First-principles data

At the r2SCAN+rVV10 level, Tl3SbS4 (space group I-43m) shows a magnetic moment of 0.00 μB/formula unit.
According to DFT-r2SCAN, V2ZnSi3 (space group C2) has a total magnetic moment of 0.2 μB/formula unit.
According to DFT-r2SCAN, KMnF5 (space group Cmce) (remark: another spin order may be lower) has a net magnetic moment of 3.00 μB per formula unit.
At the DFT-r2SCAN level, Ti2Al3 (space group P4/m) shows a magnetic moment of 0.00 μB/formula unit.
According to r2SCAN+rVV10, Bi3Sb2Te2 (space group C2/m) has a total magnetic moment per formula unit of 0.00 μB.
According to revPBE+D3, CsCl-type LuIr has a net magnetic moment of 0.00 μB/formula unit.
At the DFT-r2SCAN level, Ni4PdPt3 (space group I4/mmm) (remark: another spin order may be lower) shows a magnetic moment per formula unit of 5.05 μB.
At the DFT-r2SCAN level, K2SnO2 (space group P-1) shows a net moment of 0.00 μB/formula unit.